DFT results

Ba2MnTe3 (barium manganese telluride) (space group Pnma) by r²SCAN+rVV10 -> average linear thermal expansion coefficient at 300 K 15.0 ×10⁻⁶ K⁻¹, mean α_L (300–1000 K) 15.2 ×10⁻⁶ K⁻¹, mean linear CTE at 300 K (full QHA) 16.2 ×10⁻⁶ K⁻¹, average Gruneisen parameter at 300 K 1.33, thermal pressure coefficient at 300 K 1.5 MPa/K, ΔV_ZP/V_static 0.33 % of volume
orthorhombic CaZrO3 by DFT-r2SCAN -> average linear thermal expansion coefficient at 300 K 8.4 ×10⁻⁶ K⁻¹, mean α_L (300–1000 K) 9.6 ×10⁻⁶ K⁻¹, mean linear CTE at 300 K (full QHA) 8.7 ×10⁻⁶ K⁻¹, average Gruneisen parameter at 300 K 1.56, thermal pressure coefficient at 300 K 4.0 MPa/K, ΔV_ZP/V_static 0.68 % of volume [measured: linear thermal expansion coefficient 10.4 10⁻⁶/K]
stannite Cu2HgGeS4 by DFT-r2SCAN -> average linear thermal expansion coefficient at 300 K 10.4 ×10⁻⁶ K⁻¹, mean α_L (300–1000 K) 11.3 ×10⁻⁶ K⁻¹, mean linear CTE at 300 K (full QHA) 11.0 ×10⁻⁶ K⁻¹, average Gruneisen parameter at 300 K 1.23, thermal pressure coefficient at 300 K 2.3 MPa/K, ΔV_ZP/V_static 0.59 % of volume
hcp Co by DFT-r2SCAN -> average linear thermal expansion coefficient at 300 K 15.4 ×10⁻⁶ K⁻¹, mean linear CTE at 300 K (full QHA) 17.4 ×10⁻⁶ K⁻¹, electronic component α_e of the coefficient of thermal expansion 0.2 ×10⁻⁶ K⁻¹, average Gruneisen parameter at 300 K 2.80, thermal pressure coefficient at 300 K 10.3 MPa/K, ΔV_ZP/V_static 0.66 % of volume [measured: linear thermal expansion coefficient 12 10⁻⁶/K (hcp), Grüneisen parameter 1.87 (298 K, from expansion, compressibility and heat capacity)]
rhombohedral BiFeO3 by r²SCAN+U -> average linear thermal expansion coefficient at 300 K 9.0 ×10⁻⁶ K⁻¹, mean α_L (300–1000 K) 9.9 ×10⁻⁶ K⁻¹, mean linear CTE at 300 K (full QHA) 9.9 ×10⁻⁶ K⁻¹, average Gruneisen parameter at 300 K 1.03, thermal pressure coefficient at 300 K 2.8 MPa/K, ΔV_ZP/V_static 0.48 % of volume [measured: BiFeO3 (R3c): linear thermal expansion coefficient 19 10⁻⁶/K (out-of-plane, polycrystalline film under in-plane compressive stress from Si substrate, XRD lattice spacing)]
Ba2Zr7O16 (barium zirconium oxide) (space group R-3) by DFT-r2SCAN -> average linear thermal expansion coefficient at 300 K 7.5 ×10⁻⁶ K⁻¹, mean α_L (300–1000 K) 8.6 ×10⁻⁶ K⁻¹, mean linear CTE at 300 K (full QHA) 7.7 ×10⁻⁶ K⁻¹, average Gruneisen parameter at 300 K 1.65, thermal pressure coefficient at 300 K 4.1 MPa/K, ΔV_ZP/V_static 0.63 % of volume
Mg4IrPdSi2 (magnesium iridium palladium silicide) (space group P-6m2) by DFT-r2SCAN -> average linear thermal expansion coefficient at 300 K 11.5 ×10⁻⁶ K⁻¹, mean α_L (300–1000 K) 12.4 ×10⁻⁶ K⁻¹, mean linear CTE at 300 K (full QHA) 12.2 ×10⁻⁶ K⁻¹, average Gruneisen parameter at 300 K 1.49, thermal pressure coefficient at 300 K 3.3 MPa/K, ΔV_ZP/V_static 0.59 % of volume